DFT results

compound, space group, method, first-order pressure coefficient of the electronic gap [meV/GPa], calculated change in band gap per unit volumetric strain [eV], calculated volume deformation potential of the minimum direct band gap [eV], volume scaling exponent of the magnetic moment, inverse volume compressibility [GPa]
CrAsTe, Pca21, r²SCAN, 26.2, -1.99, -1.05, 0.55, 76.1